Computed values

With PBE0-1/3, we obtain for C5H5NTe3 (P-1, No. 2) (at 4.5 GPa) (remark: doubtful) a theoretical lowest direct bandgap of 2.051 eV.